Simulation summary

## AlCmO3 (space group R-3c, rhombohedral)
r²SCAN results
calculated bandgap energy: 4.0 eV

## KNaGeO3(110) surface (space group Pna2_1, orthorhombic), Na termination above KO, from the bulk band edges
r²SCAN results
surface electron affinity χ: 0.5 eV

## amorphous Zr0.58Ta0.3Si0.12O2.15
r²SCAN+rVV10 results
remark: a learned potential made the glass
300 K min. thermal conductivity (Cahill-Pohl): 0.97 W/mK
Cahill-Pohl minimum thermal conductivity at high temperature: 1.1 W/mK
longitudinal sound speed cL: 5.07 km/s
transverse sound velocity: 2.79 km/s

## V6NiSi (space group Pm-3, cubic)
r²SCAN results
colour parameter L*: 85
CIELAB a*: 1
CIE 1976 b* coordinate: 4
chroma C*: 4

## Lu3TlC (space group Pm-3m, cubic), strontium incorporated on the lutetium sublattice, 1 of 24 replaced
optB88-vdW results
remark: doubtful: it includes the strain energy of another functional's geometry
substitution energy E_sub: 1.5 eV

## TiAl7 (space group P2/m, monoclinic)
v2-sregTM results
electronic DOS in a window of about ±0.4 eV centered on the Fermi energy: 0.477 states/eV per atom

## film of tetragonal CuAlSe2(110) on cubic CaS(100)
r²SCAN+rVV10 results
interfacial work of separation: 0.61 J/m2
shortest film–substrate distance: 2.30 Å
interface dipole potential: 1.69 eV

## KNbO3 (space group P4mm), -1.5% uniaxial strain along [001]
DFT-LDA results
remark: doubtful
E_strained − E_unstrained: 2.272 meV/atom
uniaxial tensile stress (negative in compression): -2.824 GPa

## ZrVSb (space group I4/mmm, tetragonal)
r²SCAN results
a-axis lattice constant: 4.027 Å
c lattice constant: 14.43 Å
crystal density: 7.489 g/cm3
⟨dNN⟩: 2.801 Å

## NaTaF6 (space group Fm-3m, cubic), +2% biaxial strain parallel to (111)
HSE06+BSE results
electron–hole binding energy of the lowest direct excitonic state: 4.632 eV
photon energy of the first optically allowed exciton resonance: 5.267 eV
RI at 589 nm (incl. excitons): 1.443

## AlAs0.4375P0.5625/In0.375Al0.625P on In0.375Al0.625P(001)
HSE06 with spin–orbit coupling results
conduction band offset of In0.375Al0.625P with respect to AlAs0.4375P0.5625: 0.176 eV
valence band offset of AlAs0.4375P0.5625 with respect to In0.375Al0.625P: 0.062 eV
calculated band gap of AlAs0.4375P0.5625: 1.951 eV
calculated band gap of In0.375Al0.625P: 2.189 eV

## CuAu-type InGaAs2, silicon–vacancy defect pair (Si_Ga–v_In), long-range-ordered alloy
r²SCAN results
remark: Si_Ga–v_In(-1) can rearrange into a lower defect; Si_Ga–v_In(-2) can rearrange into a lower defect; Si_Ga–v_In can rearrange into a lower defect
(-1/-2) charge transition level above the VBM: 0.34 eV

## Sc2TaCo5B2 (space group P4/mbm, tetragonal)
r²SCAN results
μ0M: 0.11 T
spin polarization P at the Fermi energy: 39 %

## Cs2SiF6 (space group Fm-3m), holes
HSE06 with spin–orbit coupling results
remark: The holes are so heavy that they may hop rather than move in bands, which the calculation assumes
absolute Seebeck coefficient S(T = 300 K) at doping level N = 1e+18 cm⁻³: 878 μV K⁻¹
absolute Seebeck coefficient S(T = 300 K) at doping level N = 1e+19 cm⁻³: 680 μV K⁻¹
absolute Seebeck coefficient S(T = 300 K) at doping level N = 1e+20 cm⁻³: 482 μV K⁻¹
absolute Seebeck coefficient S(T = 300 K) at doping level N = 1e+21 cm⁻³: 282 μV K⁻¹

## B1 PbTe, missing tellurium atom
r²SCAN+rVV10 with HSE06 band edges results
remark: further charges may be stable
zero-phonon energy for hole capture at a centre of charge 0: 0.72 eV
mean energy of the phonons coupled to hole capture by a centre of charge 0: 7 meV

## Mg4ZnO5 (space group C2/m), O vacancy, site 4i at 0.4 0 0.1
DD-RSH-CAM results
remark: further charges may be stable
(+2/+1) charge transition level above the VBM: 3.74 eV
(+2/+1) charge transition level below the CBM: 3.56 eV
(+1/0) charge transition level above the VBM: 4.40 eV
(+1/0) charge transition level below the CBM: 2.90 eV